Calculated properties

compound & space group & method & hole effective mass along the heaviest direction [m₀] & DOS effective mass m*_DOS (holes) [m₀] & valence band effective density of states N_v at room temperature [cm⁻³] \\
\hline
orthorhombic Hg2CdTeSe2 & Cmc21 & HSE06+SOC & 0.98 & 0.67 & 1.4e+19 \\